DFT results

compound & space group & method & result \\
\hline
Pd5AlI2 & I4/mmm & r2SCAN+rVV10 & unit cell volume 324.2 Å³; number of atoms in the cell 16 \\
zirconium disulfide & P2_1/c, No. 14 & GFN1-xTB (tight binding) & unit cell volume 253.1 Å³; number of atoms in the cell 12 \\
AuSb4 & I41/a & r2SCAN & unit cell volume (Z = 4) 580.3 Å³; volume per atom 29.01 Å³ \\
CsNi20N4 (cesium nickel nitride) & Cmmm, No. 65 & r2SCAN & unit cell volume (Z = 2) 579.0 Å³ \\
C4N2Cl6 & C2/m, No. 12 & r2SCAN+D4 & unit cell volume 602.2 Å³; number of formula units Z 2 \\
fluorite-type cobalt disilicide & - & PBEsol & unit cell volume (12 atoms) 149.7 Å³ \\
TiNi2Si2 (titanium nickel silicide) & Fmmm, No. 69 & AM05 & unit cell volume 251.3 Å³; number of formula units Z 4 \\
Ga2Ge2Se2S3 & P3m1, No. 156 & LDA & unit cell volume 173.9 Å³; number of atoms in the cell 9 \\
RuTeF & P3m1 & r2SCAN+rVV10 & unit cell volume (Z = 1) 55.34 Å³ \\
SnC & Fm-3m & rev-vdW-DF2 & unit cell volume 109.7 Å³; number of atoms in the cell 8; volume per atom 13.71 Å³ \\
Ca2LaY5Te8 (calcium lanthanum yttrium telluride) & C2/m, No. 12 & r2SCAN+rVV10 & unit cell volume (Z = 2) 962.2 Å³; volume per atom 30.07 Å³ \\
CuLi4 & I4/m & MACE-MPA-0 (machine-learned potential) & unit cell volume (10 atoms) 163.3 Å³ \\